{"compound": "UTl2Sb2S6", "space_group": "P-1, No. 2", "method": "r²SCAN+rVV10 shifted to the HSE06 gap", "refractive index at 589 nm (nearly perpendicular to the ab plane)": 2.62, "refractive index at 589 nm (at 38° from a)": 2.88, "refractive index at 589 nm (at 8° from b)": 2.92}
{"compound": "2D heterostructure ZrSe2/Mo0.75W0.25Te2", "method": "r²SCAN+rVV10", "remark": "unreliable, as it has next to no gap", "binding energy [meV/Å²]": 15.73, "spacing [Å]": 3.624, "interface dipole [eV]": 0.206}
{"compound": "Cd4SeS3", "space_group": "Pmn21, No. 31", "system": "Ho replacing Cd (Ho(Cd)), crystallographic site 2a located at 0, 0.16, 0", "method": "r²SCAN+rVV10 with HSE06 band edges", "remark": "4f levels left out", "transition level above valence band (+1/0) [eV]": 2.02, "transition level below conduction band (+1/0) [eV]": 0.03}
{"compound": "Pnnm InS(010) on F-43m GaAs(110)", "method": "r²SCAN+rVV10 with HSE06 band edges", "valence offset (film less substrate) [eV]": -0.562, "conduction offset (film less substrate) [eV]": 0.0197}
{"compound": "CuSe2O5", "space_group": "C2/c", "method": "r²SCAN+rVV10", "elastic constant (C46) [GPa]": -3.2}
{"compound": "Si2TeS", "space_group": "P1, No. 1", "method": "r²SCAN+rVV10", "formation energy [eV/atom]": -0.2}
{"compound": "Zr2Cu", "space_group": "I4/mmm", "method": "r2SCAN meta-GGA", "rms displacement at 298 K (Zr, c) [Å]": 0.085, "rms displacement at 298 K (Zr, perpendicular to c) [Å]": 0.079, "rms displacement at 298 K (Cu, c) [Å]": 0.129, "rms displacement at 298 K (Cu, perpendicular to c) [Å]": 0.136}
{"compound": "Tc3Mo3CaGe6", "space_group": "P6mm, No. 183", "method": "r2SCAN meta-GGA", "remark": "the magnetic order is undecided", "magnetic moment [μB/atom]": 0.2}
{"compound": "MnLa2BaO6", "space_group": "P21, No. 4", "method": "r²SCAN+U", "volume [Å³/atom]": 14}
{"compound": "CaSrSb", "space_group": "I4/mmm, No. 139", "system": "under an applied pressure of 8 GPa", "method": "vdW-DF-C09", "lowest optical phonon at the zone centre (negative if imaginary) [cm⁻¹]": 67.19}
{"compound": "amorphous Si66Na34 oxide", "method": "r²SCAN+rVV10", "remark": "a learned potential made the glass", "harmonic heat capacity (500 K) [J/(g K)]": 1.01, "harmonic heat capacity (600 K) [J/(g K)]": 1.06}
{"compound": "C16H18N2O", "space_group": "P-1, No. 2", "method": "r²SCAN+rVV10", "electron density of states mass [m_e]": 7.5, "effective density of conduction states at 300 K [per cm³]": 5.1e+20, "distance to the next conduction band [eV]": 0.10, "hole mass [m_e]": 39, "hole density of states mass [m_e]": 11, "effective density of valence states at 300 K [per cm³]": 9.1e+20}
{"compound": "Gd3YV4O16", "space_group": "C222", "method": "r2SCAN meta-GGA", "remark": "without scattering by spins", "lattice thermal conductivity along a at 300 K by the Boltzmann equation in r2SCAN [W/(m K)]": 7.37, "lattice thermal conductivity along b at 300 K by the Boltzmann equation in r2SCAN [W/(m K)]": 6.12, "lattice thermal conductivity along c at 300 K by the Boltzmann equation in r2SCAN [W/(m K)]": 5.95, "mean lattice thermal conductivity with one isotope of each element at 300 K by the Boltzmann equation in r2SCAN [W/(m K)]": 6.50, "lattice thermal conductivity in its best direction at 300 K by the Boltzmann equation in r2SCAN [W/(m K)]": 7.37}
{"compound": "PuCsH2Br8", "space_group": "P-1, No. 2", "method": "r²SCAN+rVV10", "distance to the next valence band of its spin [eV]": 0.00}
{"compound": "AuCaSr", "space_group": "I4mm, No. 107", "method": "r2SCAN meta-GGA", "volume [Å³/atom]": 32}
{"compound": "Cd3MgSe4", "space_group": "P-43m, No. 215", "system": "Al replacing Mg (Al(Mg))", "method": "HSE06 hybrid DFT", "transition level above valence band (+1/0) [eV]": 2.01, "transition level below conduction band (+1/0) [eV]": 0.03}